compound	symmetry	method	result
PTaO4	Amm2	TASK	effective mass of electrons 1.69 mₑ
InSnBSe5	P-1	r²SCAN+rVV10	volume 23.6 A^3/atom
SrMn2(PO4)2	R-3	r²SCAN+U	lattice vibrational free energy at 50 K 81 meV per atom; lattice vibrational free energy at 100 K 79 meV per atom; lattice vibrational free energy at 200 K 70 meV per atom; lattice vibrational free energy at 298 K 53 meV per atom; lattice vibrational free energy at 600 K -30 meV per atom; lattice vibrational free energy at 1000 K -194 meV per atom
Be2SeTe	I-42d	hybrid DFT (HSE06)	calculated direct gap Eg,dir 2.955 eV